Simulation summary

[DFT-r2SCAN] antifluorite Br6K2Re: net magnetic moment = 0.00 μB per atom